Ba$_{6}$Sc$_{3}$AlO$_{12}$ (Amm2); SevenNet-0 (machine-learned potential); unit cell volume (44 atoms): 736.1 Å³; volume per atom: 16.73 Å³
KTaS3 (Pm-3m); CHGNet 0.3.0 (machine-learned potential); unit cell volume: 114.5 Å³; number of formula units Z: 1; volume per atom: 22.89 Å³
HfZn (Pm-3m); optB88-vdW; unit cell volume: 35.18 Å³; number of formula units Z: 1
VO$_{2}$ (vanadium(IV) oxide) (I4/m); MACE-MPA-0 (machine-learned potential) (remark: doubtful: it relaxed to a cell whose proportions differ from the given one's by over 8%); unit cell volume (24 atoms): 306.5 Å³
CaIrS$_{2}$O (Cmcm); PBEsol; unit cell volume (20 atoms): 315.3 Å³
Zr2TiCo3Cu6 (Fmmm); SevenNet-l3i5 (machine-learned potential); unit cell volume (48 atoms): 642.1 Å³
La4GeBi2Se (P2/m); r²SCAN+rVV10; unit cell volume: 262.7 Å³; number of formula units Z: 1
TaPt$_{2}$ (Immm); HSE06; unit cell volume (6 atoms): 94.13 Å³
CaMgAsBr (Pmm2); PBEsol; unit cell volume: 126.3 Å³; number of formula units Z: 1
CuGeAsSe (R3m); HSE06+D3; unit cell volume (hexagonal axes, 12 atoms): 251.4 Å³
Zn$_{5}$S$_{2}$Se$_{2}$Te (I-4m2); PET-OMat-S (machine-learned potential); unit cell volume: 466.0 Å³; number of formula units Z: 2; volume per atom: 23.30 Å³
CsKAs$_{3}$ (Fmmm); PBEsol; unit cell volume: 1399 Å³; number of atoms in the cell: 40
ordered ZnSn$_{0.5}$Ge$_{0.5}$O$_{3}$ (R3); SevenNet-0+D3(BJ) (machine-learned potential); unit cell volume (hexagonal axes): 326.5 Å³; number of atoms in the cell: 30
MgSiSb$_{2}$ (R3m); PET-OMAD-S (machine-learned potential); unit cell volume (hexagonal axes): 362.6 Å³; number of formula units Z: 3; volume per atom: 30.22 Å³
La$_{4}$Ag$_{6}$CuNi (Fmm2); r2SCAN; unit cell volume: 1134 Å³; number of atoms in the cell: 48
Nb$_{2}$CoNi$_{2}$Si$_{4}$ (P3m1); vdW-DF-cx; unit cell volume: 129.9 Å³; number of formula units Z: 1
Co$_{2}$NiAl$_{3}$ (C2/m); HISS+SOC; unit cell volume (Z = 2): 138.4 Å³
HfNbTi$_{2}$O$_{8}$ (Pmmm); PBEsol; unit cell volume (12 atoms): 134.9 Å³
SnHf$_{2}$S$_{2}$Se$_{4}$ (C2); rVV10; unit cell volume (18 atoms): 459.9 Å³
Pd3AuCu2Sn8 (Pm); PET-MAD-S 1.6 (machine-learned potential); unit cell volume: 298.3 Å³; number of atoms in the cell: 14
BaMn$_{2}$HfO$_{6}$ (R3); PBE; unit cell volume (hexagonal axes, 30 atoms): 384.6 Å³; volume per atom: 12.82 Å³
ScHf$_{3}$Ti$_{2}$ (Amm2); PBEsol; unit cell volume: 241.5 Å³; number of atoms in the cell: 12
Fe₁₀ErSi₂ (No. 71); PBE; unit cell volume (Z = 2): 325.5 Å³; volume per atom: 12.52 Å³
CuZn$_{2}$InS$_{4}$ (Pmn2$_{1}$); r2SCAN; unit cell volume: 326.1 Å³; number of formula units Z: 2; volume per atom: 20.38 Å³
cinnabar-phase cadmium(II) telluride; r²SCAN+D3(BJ); unit cell volume: 183.7 Å³; number of formula units Z: 3
Li2Fe3SbO8 (P63mc); r²SCAN+U; unit cell volume (Z = 2): 294.0 Å³; volume per atom: 10.50 Å³
Li$_{2}$HOI (Pnma); SevenNet-l3i5 (machine-learned potential); unit cell volume: 396.4 Å³; number of formula units Z: 4; volume per atom: 19.82 Å³
CuZnSn$_{2}$O$_{6}$ (R3); PBE; unit cell volume (hexagonal axes, 30 atoms): 354.5 Å³; volume per atom: 11.82 Å³
ZnTiO$_{3}$ (zinc metatitanate) (Cmc2$_{1}$); MACE-MPA-0 (machine-learned potential); unit cell volume (Z = 4): 219.5 Å³
KSbO$_{2}$ (C2/c); SevenNet-0 (machine-learned potential) (remark: doubtful: it relaxed to a cell whose proportions differ from the given one's by over 8%); unit cell volume: 324.6 Å³; number of atoms in the cell: 16; volume per atom: 20.29 Å³
Al$_{2}$TeS$_{4}$ (C2/m); rev-vdW-DF2; unit cell volume (14 atoms): 325.9 Å³
hcp elemental rhodium (P6$_{3}$/mmc); PET-MAD-S 1.6 (machine-learned potential); unit cell volume (2 atoms): 27.68 Å³; volume per atom: 13.84 Å³